Computed values

* LiSc2TaO6 (R3): optPBE-vdW volume of the conventional unit cell (hexagonal axes) 355.2 Å³, number of formula units Z 3
* FeCo$_{3}$Pd$_{3}$ (No. 44): PET-OMat-S (machine-learned potential) unit cell volume 183.4 Å³, number of atoms in the cell 14